[HSE06 hybrid DFT] Pt₂Sr₂Si₃Ge₃ (C2, monoclinic): unit cell volume (20 atoms) = 389.4 Å³
[GGA-PBE] IrO2 (P42/mnm): unit cell volume = 65.75 Å³, number of formula units Z = 2
[PBE+D3(BJ)] AlScB₂N₄ (P3m1, trigonal): volume of the unit cell (8 atoms) = 81.36 Å³
[GGA-PBE] Zn4Se3Te (P3m1): volume of the unit cell (8 atoms) = 199.9 Å³
[r2SCAN meta-GGA] Rb₂SBr₄I₂ (C2/m, monoclinic): volume of the conventional unit cell (Z = 2) = 633.2 Å³, volume per atom = 35.18 Å³
[HSE06 hybrid DFT] Ra₂ZnWO₆ (radium zinc tungsten oxide) (Fm-3m, cubic): unit cell volume = 558.4 Å³, number of formula units Z = 4, volume per atom = 13.96 Å³
[r2SCAN+rVV10] MoSi₂O₇ (P2₁, monoclinic): unit cell volume = 506.0 Å³, number of formula units Z = 4
[rev-vdW-DF2] Pt₆SnPb₅ intermetallic (R32, rhombohedral): unit cell volume (hexagonal axes, 36 atoms) = 824.3 Å³